{"compound": "Y2Fe3Si", "space_group": "P63/mmc", "method": "r²SCAN", "net moment [μB per atom]": 0.00}
{"compound": "HfTiN2", "space_group": "I41/amd", "method": "r²SCAN", "superconducting gap [meV]": 2.5, "gap spread [%]": 40, "London penetration depth [nm]": 38, "coherence length [nm]": 32, "Sommerfeld coefficient with phonon enhancement [mJ/(K² mol of formula units)]": 7.1, "states of both spins at Fermi level [per eV per atom]": 0.38}
{"compound": "monoclinic K5CsH4F2", "space_group": "C2/m", "method": "GGA-PBEsol", "volume [Å³ per atom]": 21.9}
{"compound": "orthorhombic Sn4PdPtCa2", "space_group": "Amm2", "method": "vdW-DF3-opt1", "density of states within about 0.4 eV of the Fermi level [states/eV per atom]": 0.357}
{"compound": "monoclinic Ag3Co3Sb4", "space_group": "Pm", "method": "PET-OMat, harmonic, on a structure that the potential relaxed and DFT didn't", "lowest optical phonon at Γ (negative if imaginary) by a learned potential [cm⁻¹]": 12, "highest phonon at Γ without the LO shift by a learned potential [cm⁻¹]": 257, "lowest phonon among the waves that double the cell (negative if imaginary) by a learned potential [cm⁻¹]": 5, "most imaginary phonon (negative, or 0 if there is none) by a learned potential [cm⁻¹]": 0, "top of the phonon spectrum by a learned potential [cm⁻¹]": 257, "mean phonon frequency by a learned potential [cm⁻¹]": 134}
{"compound": "Nb3V3Rh2", "space_group": "R32", "method": "r²SCAN", "electrons per atom (filled shells, Nb 4d)": 4.3, "band centre from the Fermi level (filled shells, Nb 4d) [eV]": -2.40, "electrons per atom (filled shells, V 3d)": 3.8, "band centre from the Fermi level (filled shells, V 3d) [eV]": -1.74, "electrons per atom (filled shells, Rh 4d)": 8.1, "band centre from the Fermi level (filled shells, Rh 4d) [eV]": -3.49}
{"compound": "tetragonal Ca2Ba2As2O", "space_group": "I4/mmm", "method": "r2SCAN and r2SCAN+rVV10", "static permittivity": 20.3}
{"compound": "rhombohedral Cu2Y2Se", "space_group": "R-3m", "method": "r²SCAN", "nearest neighbours (Cu–Cu) [Å]": 2.34, "nearest neighbours (Y–Cu) [Å]": 2.97, "nearest neighbours (Y–Se) [Å]": 2.97}
{"compound": "amorphous Ti60Al40 oxide", "method": "r2SCAN+rVV10", "remark": "a learned potential made the glass; this method failed its lab check; its conductivities tend to be low", "Allen-Feldman thermal conductivity (100 K) [W/(m K)]": 0.523, "Allen-Feldman thermal conductivity (150 K) [W/(m K)]": 0.799, "Allen-Feldman thermal conductivity (200 K) [W/(m K)]": 1.01, "Allen-Feldman thermal conductivity (250 K) [W/(m K)]": 1.16, "Allen-Feldman thermal conductivity (400 K) [W/(m K)]": 1.41, "Allen-Feldman thermal conductivity (500 K) [W/(m K)]": 1.49}
{"compound": "I41/amd Zr9S2(101) on P4mm BaTiO3(210)", "method": "r2SCAN+rVV10 with HSE06 band edges", "remark": "this method failed a lab check: a barrier's change between two metals on one substrate", "electron barrier [eV]": 0.03, "hole barrier [eV]": 3.25}
{"compound": "amorphous GeO2", "system": "interstitial Ag, mean over sites", "method": "HSE", "remark": "this method missed its lab check; a learned potential made the glass", "vertical level above valence band (charge +2 to +1) [eV]": 1.50, "vertical level below conduction band (charge +2 to +1) [eV]": 3.73, "vertical level above valence band (charge 0 to +1) [eV]": 2.24, "vertical level below conduction band (charge 0 to +1) [eV]": 2.99, "vertical level above valence band (charge -1 to 0) [eV]": 2.43, "vertical level below conduction band (charge -1 to 0) [eV]": 2.80}
{"compound": "orthorhombic LaGdO3 (lanthanum gadolinium oxide)", "space_group": "Pnma", "method": "HSE", "calculated least direct gap [eV]": 6.13}